First-principles data

crystal, symmetry, method, vib. entropy (50 K) [J/(mol K)], vib. entropy (100 K) [J/(mol K)], vib. entropy (200 K) [J/(mol K)], vib. entropy (298 K) [J/(mol K)], vib. entropy (600 K) [J/(mol K)], vib. entropy (1000 K) [J/(mol K)]
BGeLiO4, #82, r²SCAN, 3.5, 16.1, 51.8, 88.2, 178.5, 259.0